Simulation summary

formula, space group, system, method, remark, result
LaAuGa6, "P4/mmm, tetragonal", at 5 GPa, TM, -, density of electronic states g(E) within roughly 0.2 eV on either side of the Fermi level 0.241 states/eV per atom
Ti4BCl6, "P-42_1m, tetragonal", -, r2SCAN+U, -, calculated band gap Eg 0.60 eV
amorphous Si0.7Lu0.3O1.13N0.48 on 4H-SiC, -, -, dielectric-dependent PBE0, a learned potential made the glass, calculated energy gap of the insulator 6.25 eV
CaPbTe2, "R-3m, rhombohedral", -, HSE06, -, calculated band gap Eg 2.04 eV
ordered Mg0.75Zn0.25S0.25Te0.75, "R3m, rhombohedral", -, r2SCAN, -, bulk modulus B0 45 GPa
Fe5Rh4Ir, P4/mmm, -, r2SCAN, -, interband ε2 at 0.5 eV 17; interband ε2 at 0.75 eV 17; interband ε2 at 1 eV 22; interband ε2 at 1.25 eV 20; interband ε2 at 1.5 eV 22; interband ε2 at 2 eV 23
"CuInTe2 (001) [I-42d]/InAs (100) [F-43m] heterojunction, fit 2", -, -, HSE06, not checked against measurements, Ev(CuInTe2) - Ev(InAs) 0.63 eV; Ec(CuInTe2) - Ec(InAs) 1.17 eV
GaAl2N3, "Cc, monoclinic", electrons, HSE06+SOC, -, Seebeck coefficient α for a doping density of 1e+18/cm³ at 900 K -623 uV/K; Seebeck coefficient α for a doping density of 1e+19/cm³ at 900 K -425 uV/K; Seebeck coefficient α for a doping density of 1e+20/cm³ at 900 K -234 uV/K; Seebeck coefficient α for a doping density of 1e+21/cm³ at 900 K -83 uV/K